Computed values

RuO2(110)/BaSnO3(100) interface by r2SCAN+rVV10 (remark: this method failed a lab check: work of separation) => work of separation 1.59 J/m²
Fm-3m Cu(100) on Pm-3m Ti3AlC(100) by r2SCAN+rVV10 => work of separation 3.06 J/m², shortest distance across 1.99 Å, contact potential 0.10 eV
Ti3Al(0001)/WN(0001) interface by r2SCAN+rVV10 => work of separation 6.26 J/m², shortest distance across 2.79 Å, contact potential -0.89 eV
ThIr5(10-10)/PbSe(111) interface by r2SCAN+rVV10 (remark: this method failed a lab check: work of separation) => work of separation 1.77 J/m²
P63mc ZnO(11-20) on F-43m AlAs(110) by r2SCAN+rVV10 => work of separation 1.41 J/m², shortest distance across 1.76 Å, interface dipole -0.391 eV
ZrC(100)/V3S(110) interface by r2SCAN+rVV10 => work of separation 2.62 J/m², shortest distance across 1.96 Å, contact potential 0.586 eV
Li2CeP2(0001)/Ge(111) interface by r2SCAN+rVV10 => work of separation 1.34 J/m², shortest distance across 2.40 Å, interface dipole -1.46 eV
SrBi2Ta2O9(100)/ZnGa2Se4(100) interface by r2SCAN+rVV10 => work of separation 0.79 J/m², shortest distance across 1.92 Å, interface dipole -0.59 eV
P4mm BaTiO3(110) on Cm AlGa3N4(010) [wurtzite (11-20)] by r2SCAN+rVV10 => work of separation 1.56 J/m², shortest distance across 1.80 Å, interface dipole -1.58 eV
Pnma Ca3SiO(100) on R3m BaTiO3(11-20) by r2SCAN+rVV10 => work of separation 1.06 J/m², shortest distance across 2.11 Å
MnPS3(001)/InGaO3(0001) interface by r2SCAN+rVV10 => work of separation 0.25 J/m², shortest distance across 3.27 Å, interface dipole -0.15 eV
film of NiAl(110) on 4H-type SiC(11−20) by r2SCAN+rVV10 (remark: this method failed its lab check) => work of separation 2.41 J/m², work of adhesion (at most twice the metal's surface energy) 2.41 J/m², contact angle 78 degrees